Computed values

Task: estimate the DFT-r2SCAN result for IrTi<sub>3</sub> in Fm-3m.
Answer: distance between the nearest titanium and iridium atoms 2.73 angstrom and Ti–Ti nearest-neighbor distance 2.73 angstrom

Task: estimate the SevenNet-l3i5 (machine-learned potential) result for F<sub>6</sub>ReSr in R-3.
Answer: atomic volume 20 Å³/atom

Q: What does r²SCAN+rVV10 give for Cd<sub>5</sub>HgSe<sub>4</sub>Te<sub>2</sub> in C2?
A: The E<sub>form</sub> is -0.6 eV/atom.

Task: estimate the DFT-PBEsol result for rock-salt NY in Fm-3m (-0.5% (111) biaxial strain).
Answer: strain energy per atom 0.946 meV/atom and average in-plane normal stress (+ tensile, − compressive) -1.946 GPa